Simulation summary

Crystal & Space group & System & Method & Result \\
\hline
In5AlAs3Bi3 & P3m1 & -3% uniaxial strain along [11-20] & PET-OMat-S+D3(BJ) (machine-learned potential) & energy relative to the unstrained cell 4.381 meV/atom; uniaxial stress, positive in tension -1.407 GPa \\
Dy$_{4}$PdGa$_{12}$ intermetallic & Im-3m & - & r2SCAN & states at the Fermi level 0.18 per eV per atom \\
C$_{16}$H$_{13}$AuCl$_{4}$N$_{2}$ & Pc & - & r2SCAN+rVV10 & volume 11.9 Å³ per atom \\
Fe3VSe4 & P-4 & - & r2SCAN & electron mass (in the ab plane) 2.2 m_e; electron mass (along c) 5.9 m_e \\